DFT results

La2ZnFeO6 (R-3); r2SCAN; unit cell volume (hexagonal axes): 349.5 Å³; number of formula units Z: 3
Al2N (P3m1); r2SCAN; unit cell volume: 154.0 Å³; number of atoms in the cell: 12
Si7C (Cm); PBEsol; unit cell volume (Z = 2): 275.5 Å³
BiCu3O4 (Pm-3n); r2SCAN+U; unit cell volume (16 atoms): 186.2 Å³
Cu2SiO4 (Fddd); r2SCAN+U; unit cell volume: 593.6 Å³; number of atoms in the cell: 56
NaCdF3 (R3c); vdW-DF3-opt2; unit cell volume (hexagonal axes, Z = 6): 432.8 Å³
Ba3Ge2S7 (P21/c); r2SCAN+rVV10; unit cell volume: 1295 Å³; number of atoms in the cell: 48
Se (R-3); rev-vdW-DF2; unit cell volume (hexagonal axes): 467.0 Å³; number of atoms in the cell: 18
LiI (Fm-3m); LDA; unit cell volume (8 atoms): 195.8 Å³; volume per atom: 24.48 Å³
Rb2TiBr4Cl2 (I4/mmm); PBEsol; unit cell volume (18 atoms): 540.1 Å³; volume per atom: 30.01 Å³
WMoGeSi3 (P4mm); PBEsol; unit cell volume: 82.48 Å³; number of formula units Z: 1
sillenite Bi12TiO20; vdW-DF2; unit cell volume: 1179 Å³; number of formula units Z: 2; volume per atom: 17.86 Å³